First-principles data

TiRuO$_{4}$ in P2$_{1}$/c, no. 14 / r2SCAN+U / unit cell volume 126.6 Å³ / number of atoms in the cell 12